First-principles data

TaW5 in No. 164
functional: r²SCAN
cell volume V: 97.08 Å³
number of atoms in the cell: 6

TaPtIn in F-43m
functional: r²SCAN
cell volume V (12 atoms): 241.0 Å³

MoSeTe in No. 62
functional: PET-OMat-S+D3(BJ) (machine-learned potential)
cell volume V: 268.2 Å³
number of formula units Z: 4

SnBi2Te4 in No. 66
functional: GFN1-xTB (tight binding)
cell volume V (28 atoms): 850.8 Å³